Computed values

alpha-nickel monosulfide was studied in PBE, where its density of states within about 0.2 eV of the Fermi energy equals 0.669 states/eV per atom and its average vF equals 3.553 10⁵ m/s.
Within mBJ, PbGe4Se3Te2 (R3m) is found to have a hole effective mass (harmonic mean over directions) of 0.085 mₑ.
Within SevenNet-l3i5 (machine-learned potential), AlSbP2Cl2 (#10) (remark: doubtful: it relaxed to a cell whose proportions differ from the given one's by over 8%) is found to have a GH of 11.11 GPa and a Hill Young's modulus EH of 30.80 GPa.
the 4H polytype of SiC containing 10^20 Al dopant atoms/cm³ after growth at 2100 °C in a 10^−1 bar hydrogen ambient with anion share 1 was studied in HSE06 defect energies in mass action (remark: hydrogen from H2 or its compound with the anion, whichever gives it the lower chemical potential), where its log₁₀ of the hole density in cm⁻³ equals 18.92, its log10 of the solid solubility limit in atoms/cm³ equals 20.20 and its dopant supersaturation equals -0.172 eV.
UV2O6 (#162) was studied in r2SCAN+rVV10, where its max. atomic moment equals 1.14 μB, its saturation magnetic polarisation Js equals 0.46 T and its Fermi-level spin polarization magnitude equals 100 %.
NiPS (#198) was studied in PBE, where its density equals 4.73 g/cm³, its E_compound − E_competing phases equals 17 meV atom⁻¹, its cohesive energy Ec equals 4.14 eV per atom and its total density of states (TDOS) at EF equals 0.58 per eV per atom.
VTaNbC3 (#107) was studied in PBEsol (remark: without LO-TO splitting), where its highest-frequency Γ mode without LO–TO splitting equals 751 1/cm.
Within PBEsol, GaAlPAs (Pmm2) is found to have a volume of 21.5 Å3/atom.
antifluorite potassium sulphide (uniaxial strain ∥ [111]: +3%, transverse dimensions constant) was studied in HSE06@PBE, where its calculated direct band gap equals 3.435 eV.
zinc-blende CdTe (F-43m) (at 3 GPa) was studied in PBE (remark: doubtful), where its average high-frequency dielectric constant equals 8.841 and its n∞ (orientational average) equals 2.973. In experiments on CdTe (F-43m) at ambient pressure, the refractive index is 2.67 (below the gap). In experiments on CdTe (zincblende, F-43m) at ambient pressure, the electronic permittivity is 7.2 (300 K).
Within a learned potential, Reuss's bound at 300 K, on a structure that the potential relaxed and DFT didn't, La4AlSe3 (Pm-3m) is found to have a KR (300 K, MLIP) of 68.4 GPa.
Within r2SCAN+U, K2MnPdCl6 (P21/c) is found to have a max. atomic moment of 4.44 μB, a saturation magnetic polarisation Js of 0.00 T and an energy gain of the FM state over the most stable alternative spin configuration of -93 meV per magnetic atom.
RbCo2H6 (Fd-3m) was studied in r²SCAN, where its density equals 4.56 g/cm³, its cohesive energy Ec equals 2.76 eV per atom and its total density of states (TDOS) at EF equals 0.12 per eV per atom.
KBrCl4 (I4/mcm) was studied in r2SCAN+rVV10, where its density equals 2.50 g/cm³ and its cohesive energy Ec equals 2.12 eV per atom.
Within PBEsol, B5NP4 (#8) (uniaxial [010] strain of -2%) is found to have a hole effective mass (harmonic mean over directions) of 0.288 mₑ, an energy relative to the unstrained structure of 5.449 meV atom⁻¹ and a stress along the uniaxial loading direction (positive for tension) of -8.438 GPa.
Within PBEsol, Ba3Sc2O5S (#123) is found to have a total magnetic moment per atom of 0.00 μ_B/atom.
A sheet of WSe2 (two layers, parallel, Se over Se) was studied in r2SCAN+rVV10, where its calculated direct band gap equals 1.725 eV.
SrB2H6 (#160) was studied in r2SCAN+rVV10, where its heat of formation equals -0.43 eV per atom.
CsHoF4 (P4/mmm) was studied in r2SCAN+rVV10 (remark: 4f levels left out), where its calculated energy band gap equals 6.19 eV.
Within r²SCAN, VWSi4 (#123) is found to have a density of states within about 0.2 eV of the Fermi energy of 0.288 states/eV per atom, a GH of 183.3 GPa, a Hill Young's modulus EH of 425.7 GPa, a single-crystal elastic constant C11 of 353.2 GPa, a single-crystal elastic constant C12 of 148.0 GPa and a single-crystal elastic constant C13 of 95.02 GPa.
NaInS2 (R-3m) was studied in GW (G₀W₀@PBE), where its calculated energy band gap equals 2.93 eV. Measurements on it find a band gap of 2.3 eV.
Within PBEsol, beta1-NiZn is found to have a density of states within about 0.2 eV of the Fermi energy of 0.297 states/eV per atom, an average vF of 7.242 10⁵ m/s, a GH of 71.15 GPa, a Hill Young's modulus EH of 187.7 GPa, a single-crystal elastic constant C11 of 260.6 GPa and a single-crystal elastic constant C12 of 100.9 GPa.
A (0001)-oriented surface of alpha-titanium (#194) (13.9 Å thin film) was studied in PW91 (remark: doubtful: it includes the strain energy of another functional's geometry), where its surface formation energy equals 1.95 J m⁻². In the lab, Ti (P63/mmc) shows a mean surface energy of 1.7 J/m².
CaAlSiN3 (P21) was studied in r²SCAN, where its total magnetic moment per atom equals 0.00 μ_B/atom.
Within PBE0, CsFeO2 (#122) is found to have a heat of formation of -1.76 eV per atom.
Within HSE06, CsCrTe2 (R-3m) is found to have a calculated lowest direct bandgap of 1.50 eV.
Within r2SCAN+rVV10, KSrAs (#129) is found to have a calculated Kane energy parameter of the lowest vertical band-to-band transition of 0.00 eV and a calculated absorption onset offset E_onset − Eg of 0.49 eV.
Within PBEsol, Reuss's bound at 300 K, Y3Sc2Al5B20 (Cmmm) is found to have a bulk modulus in the Reuss approximation at room temperature calculated with the PBEsol functional of 175.3 GPa.
antimony selenoiodide (SbSeI) (#62) was studied in r2SCAN+rVV10, where its density equals 5.67 g/cm³, its E_compound − E_competing phases equals -42 meV atom⁻¹ and its cohesive energy Ec equals 2.68 eV per atom. In experiments on it, the density is 5.8 g/cm³ (single crystal).
Within PET-OMat-S (machine-learned potential), SnGeSSe (#160) ((0001) biaxial strain, ε = +3%) is found to have a volume of 25.1 Å3/atom.
Within HSE06@PBE, silver(I) nitrate (AgNO3) (#167) is found to have a calculated energy band gap of 3.23 eV.
NbRh2Al (#123) was studied in PBEsol, where its Debye temperature derived from elastic moduli equals 476.3 K.